Calculated properties

r2SCAN+rVV10 shifted to the HSE06 gap predicts that Ba₃CaS₄ (Cmmm) has a direct-transition absorption onset at α = 1 × 10⁴ cm⁻¹ of 3.16 eV, a theoretical optical absorption onset relative to Eg of 0.13 eV, a direct-transition absorption onset at α = 10 × 10⁴ cm⁻¹ of 3.66 eV, a 589 nm absorption coefficient due to k-conserving transitions of 0.00 per μm and a maximum theoretical PV efficiency for a 0.5-micrometer-thick absorber (direct absorption only) of 3.1 %.
r2SCAN+rVV10 shifted to the HSE06 gap gives RbYSnCl₆ (P312) a direct-transition absorption onset at α = 1 × 10⁴ cm⁻¹ of 4.82 eV, a theoretical optical absorption onset relative to Eg of 0.05 eV, a direct-transition absorption onset at α = 10 × 10⁴ cm⁻¹ of 4.89 eV, a 589 nm absorption coefficient due to k-conserving transitions of 0.00 per μm and a maximum theoretical PV efficiency for a 0.5-micrometer-thick absorber (direct absorption only) of 0.0 %.
r2SCAN shifted to the HSE06 gap predicts that Sr₄Nb₂O₉ (P6₃/m) has a direct-transition absorption onset at α = 1 × 10⁴ cm⁻¹ of 5.56 eV, a theoretical optical absorption onset relative to Eg of 0.14 eV, a direct-transition absorption onset at α = 10 × 10⁴ cm⁻¹ of 6.06 eV, a 589 nm absorption coefficient due to k-conserving transitions of 0.00 per μm and a maximum theoretical PV efficiency for a 0.5-micrometer-thick absorber (direct absorption only) of 0.0 %.
r2SCAN+rVV10 shifted to the HSE06 gap predicts that C7H12AgBrN2O7S (P-1) has a direct-transition absorption onset at α = 1 × 10⁴ cm⁻¹ of 4.08 eV, a theoretical optical absorption onset relative to Eg of 0.44 eV, a direct-transition absorption onset at α = 10 × 10⁴ cm⁻¹ of 4.32 eV, a 589 nm absorption coefficient due to k-conserving transitions of 0.00 per μm and a maximum theoretical PV efficiency for a 0.5-micrometer-thick absorber (direct absorption only) of 0.3 %.
r2SCAN+rVV10 shifted to the HSE06 gap predicts that C₁₃H₁₆N₄O₇ (P-1) has a direct-transition absorption onset at α = 1 × 10⁴ cm⁻¹ of 4.56 eV, a theoretical optical absorption onset relative to Eg of 0.28 eV, a direct-transition absorption onset at α = 10 × 10⁴ cm⁻¹ of 4.92 eV, a 589 nm absorption coefficient due to k-conserving transitions of 0.00 per μm and a maximum theoretical PV efficiency for a 0.5-micrometer-thick absorber (direct absorption only) of 0.0 %.
r2SCAN+rVV10 shifted to the HSE06 gap predicts that C₁₈H₂₆F₁₂HgN₂P₂S₂ (P-1) has a direct-transition absorption onset at α = 1 × 10⁴ cm⁻¹ of 3.95 eV, a theoretical optical absorption onset relative to Eg of 0.20 eV, a direct-transition absorption onset at α = 10 × 10⁴ cm⁻¹ of 4.21 eV, a 589 nm absorption coefficient due to k-conserving transitions of 0.00 per μm and a maximum theoretical PV efficiency for a 0.5-micrometer-thick absorber (direct absorption only) of 0.1 %.
r2SCAN+U shifted to the HSE06 gap predicts that BaCaFe₄O₈ (P-31m) has a direct-transition absorption onset at α = 1 × 10⁴ cm⁻¹ of 4.76 eV, a theoretical optical absorption onset relative to Eg of 0.02 eV, a direct-transition absorption onset at α = 10 × 10⁴ cm⁻¹ of 4.84 eV, a 589 nm absorption coefficient due to k-conserving transitions of 0.00 per μm and a maximum theoretical PV efficiency for a 0.5-micrometer-thick absorber (direct absorption only) of 0.0 %.
r2SCAN+rVV10 shifted to the HSE06 gap predicts that C28H16Cu2F8N2O10 (P-1) has a direct-transition absorption onset at α = 1 × 10⁴ cm⁻¹ of 4.24 eV, a theoretical optical absorption onset relative to Eg of 0.14 eV, a direct-transition absorption onset at α = 10 × 10⁴ cm⁻¹ of 5.68 eV, a 589 nm absorption coefficient due to k-conserving transitions of 0.00 per μm and a maximum theoretical PV efficiency for a 0.5-micrometer-thick absorber (direct absorption only) of 0.0 %.